Computed values

Calculations on V6AgSe8 (R-3) with HSE06 yield a volume of the unit cell (hexagonal axes) of 855.4 Å³ and a number of formula units Z of 3.
Calculations on PtSi (P63mc) with LDA yield a volume of the unit cell (4 atoms) of 73.96 Å³ and a volume per atom of 18.49 Å³.
With r2SCAN, we obtain for CdZn4SSe4 (Imm2) a volume of the unit cell (20 atoms) of 463.9 Å³.
Calculations on K5Na3S4 (P-43m) with PBEsol yield a volume of the unit cell of 353.6 Å³ and a number of formula units Z of 1.